alpha-PbO2-type tin dioxide (space group Pbcn), (110) face, outermost layer O, subsurface Sn, from the bulk band edges by HSE06 -> surface electron affinity 5.69 eV; vs measured: SnO2 (P42/mnm): surface electron affinity = 4.8 eV
Sn(110) [I41/amd] on MoS2(0001) [R3m] by r2SCAN+rVV10 -> shortest distance across 3.24 Å, interface dipole -0.41 eV
CaScAlSiO6 (space group P21/c) by r2SCAN -> electron density of states mass 8.7 m_e, effective density of conduction states at 300 K 6.4e+20 per cm³, distance to the next conduction band 0.00 eV, hole mass 6.1 m_e, hole density of states mass 6.3 m_e, effective density of valence states at 300 K 4e+20 per cm³
SrCaSn2Te4 (space group P2/m) by r2SCAN+rVV10 -> elastic constant (C11) 72.2 GPa, elastic constant (C12) 19.5 GPa, elastic constant (C13) 32.3 GPa, elastic constant (C22) 72.0 GPa, elastic constant (C23) 32.3 GPa, elastic constant (C33) 65.7 GPa
anti-CdCl2-type cesium oxide, p-type transport by r2SCAN with spin–orbit coupling -> highest power factor over relaxation time (300 K) 18 ×10¹⁰ W/(m K² s), highest power factor over relaxation time (600 K) 29 ×10¹⁰ W/(m K² s), highest power factor over relaxation time (900 K) 33 ×10¹⁰ W/(m K² s)
HgSiSe2 (space group I4/mcm) by r2SCAN+rVV10 -> states at Fermi level with spin-orbit coupling 0.17 per eV per atom
Ti2Nb2C3 (space group C2/m) by r2SCAN+DMFT at 600 K with a fixed double counting, paramagnetic -> paramagnet's gap by DMFT 0.0 eV, mass enhancement by DMFT 1.08, electronic heat capacity coefficient γ by DMFT, per formula unit 5.4 mJ/(mol K²), largest instantaneous local moment along one axis by DMFT 1.67 μB, paramagnet's largest lasting local moment along one axis by DMFT 0.07 μB
MoPt2Si3 (space group Pmc21), (120) face, outermost layer Si, subsurface Mo by r2SCAN -> surface energy 1.88 J/m2
MgScNO (space group P4/mmm), at 10 GPa by PET-OMAD-S (machine-learned potential) (remark: without LO-TO splitting) -> top optical phonon 578 cm-1
Zr3.75Ti1.25Si3 (space group P63/mcm), disordered solid solution by r2SCAN -> volume 18.4 Å³/atom
calcium nitride hydride (space group R-3m), (11-20) face, 14.1 Å film by HSE06 -> surface ionization energy 3.32 eV
niobium monosulfide (space group Pm-3m) by optB88-vdW -> lowest optical phonon at the zone centre (negative if imaginary) -85.02 cm⁻¹
LaCr4Se8 (space group R-3m), at 300 K by r2SCAN -> frequency below which heat is carried (50%) 41 cm-1, frequency below which heat is carried (90%) 92 cm-1
Tl3Sm2TbS6 (space group C2/m) by r2SCAN+rVV10 (remark: 4f levels left out) -> theoretical band gap 1.79 eV
Mo(Se0.75S0.25)2 (space group P63/mmc), disordered solid solution by r2SCAN+rVV10 -> mean nearest neighbour distances (Mo–Se) 2.53 Å, mean nearest neighbour distances (Mo–S) 2.41 Å
Ba3Lu4O9 (space group R3) by r2SCAN -> elastic constant (C15) 2.6 GPa